Simulation summary

CuPt-ordered Ga$_{2}$PAs (at 0.5 gigapascals) was studied in PBEsol+SOC, where its m$_{e}$* equals 0.09 m_0.
Within r²SCAN, HfRhP (Pnma, orthorhombic) is found to have a maximum first-shell bond length around rhodium of 3.060 Å.